Calculated properties

Task: estimate the r2SCAN result for Mn3MoC2 [P-3m1].
Answer: magnetic moment 8.61 μB/formula unit

Task: estimate the r2SCAN result for Cs2AgAu [Fm-3m].
Answer: magnetic moment 0.00 μB/formula unit